Simulation summary

When tetragonal WV2Cr (#99) is calculated with PBEsol, the volume of the conventional unit cell (4 atoms) is 52.52 Å³ and the volume per atom is 13.13 Å³. When tetragonal K2PbP4O12 (#82) is calculated with r²SCAN, the volume of the conventional unit cell is 566.2 Å³, the number of atoms in the cell is 38 and the volume per atom is 14.90 Å³. We ran r²SCAN on orthorhombic B3S4Cl (#36) and found that its volume of the conventional unit cell is 808.0 Å³ and its number of formula units Z is 4. We ran PBE+D3(BJ) on monoclinic YTaSe5S (#6) and found that its volume of the conventional unit cell (Z = 1) is 177.7 Å³. When rhombohedral lead fluosilicate (#148) is calculated with LDA, the volume of the conventional unit cell (hexagonal axes, 24 atoms) is 300.5 Å³ and the volume per atom is 12.52 Å³. We ran LAK on CaZn2N2 (P-3m1) and found that its volume of the conventional unit cell (Z = 1) is 63.25 Å³ and its volume per atom is 12.65 Å³. We ran r2SCAN+U on orthorhombic Ti2AsF (#65) and found that its volume of the conventional unit cell (Z = 2) is 133.1 Å³. When monoclinic Fe3Ni7 (#12) is calculated with MEAM (force field), the volume of the conventional unit cell (20 atoms) is 225.7 Å³. We ran HSE06 on Cd3Hg2STe4 (R3m) and found that its volume of the conventional unit cell (hexagonal axes) is 998.7 Å³ and its number of formula units Z is 3. When zinc aluminate spinel is calculated with PBEsol, the volume of the conventional unit cell is 531.0 Å³, the number of formula units Z is 8 and the volume per atom is 9.481 Å³. We ran r2SCAN+D4 on orthorhombic CdGaON (#29) and found that its volume of the conventional unit cell is 213.1 Å³ and its number of formula units Z is 4. We ran LDA on tetragonal lead monoxide (#129) and found that its volume of the conventional unit cell is 77.46 Å³ and its number of atoms in the cell is 4. We ran PBE on monoclinic ordered Ti0.25Hf0.75O2 (#12) and found that its volume of the conventional unit cell (24 atoms) is 292.3 Å³. When triclinic MgMn2NbO6 (#1) is calculated with r²SCAN, the volume of the conventional unit cell is 109.2 Å³ and the number of formula units Z is 1. When monoclinic Fe2Co3Ni4 (#12) is calculated with r2SCAN+rVV10, the volume of the conventional unit cell (18 atoms) is 194.6 Å³. We ran PET-MAD-S 1.6 (machine-learned potential) on monoclinic Si5C3 (#8) and found that its volume of the conventional unit cell is 195.6 Å³ and its number of formula units Z is 2. When Zr2Ir3Ni3 (Pmmm) is calculated with MACE-MPA-0 (machine-learned potential), the volume of the conventional unit cell is 117.8 Å³ and the number of atoms in the cell is 8. We ran r²SCAN on monoclinic TaCo4Ge4 (#4) and found that its volume of the conventional unit cell is 998.6 Å³ and its number of atoms in the cell is 72. When trigonal YSc2N3 (#164) is calculated with PBEsol, the volume of the conventional unit cell is 73.01 Å³ and the number of atoms in the cell is 6. We ran MS0 on orthorhombic K2TlCl3 (#71) and found that its volume of the conventional unit cell is 386.3 Å³ and its number of formula units Z is 2. When hexagonal Sr3CrN3 (#176) is calculated with MACE-MPA-0 (machine-learned potential), the volume of the conventional unit cell is 278.2 Å³ and the number of atoms in the cell is 14. We ran r²SCAN on AgZn2GaSe4 (I-4) and found that its volume of the conventional unit cell (16 atoms) is 380.3 Å³. We ran PET-OMAD-S (machine-learned potential) on trigonal GaSc2BN4 (#156) and found that its volume of the conventional unit cell is 92.25 Å³ and its number of atoms in the cell is 8. When triclinic ordered Al0.3In0.1Ga0.6P (#1) is calculated with PBEsol, the volume of the conventional unit cell (20 atoms) is 413.7 Å³. When MgAl4V3B4O16 (P21/m) is calculated with r2SCAN+U, the volume of the conventional unit cell (56 atoms) is 501.8 Å³. When orthorhombic Mg2SSe (#59) is calculated with PET-MAD-S 1.6 (machine-learned potential), the volume of the conventional unit cell is 152.7 Å³ and the number of formula units Z is 2. When monoclinic Tl2HgPuSe4 (#10) is calculated with r2SCAN+rVV10, the volume of the conventional unit cell is 223.6 Å³ and the number of atoms in the cell is 8. When FrAgCu2Te2 (C2/m) is calculated with r²SCAN, the volume of the conventional unit cell (Z = 2) is 445.8 Å³ and the volume per atom is 37.15 Å³. When triclinic Cd2Zn4Se4STe (#1) is calculated with r²SCAN, the volume of the conventional unit cell is 300.1 Å³ and the number of atoms in the cell is 12. When WC-type niobium mononitride is calculated with RPBE, the volume of the conventional unit cell (2 atoms) is 22.10 Å³. We ran r²SCAN on monoclinic TiGeRuO6 (#7) and found that its volume of the conventional unit cell (72 atoms) is 727.2 Å³ and its volume per atom is 10.10 Å³. When MnPoBr6 (C2) is calculated with r2SCAN+U+rVV10, the volume of the conventional unit cell is 510.7 Å³, the number of formula units Z is 2 and the volume per atom is 31.92 Å³.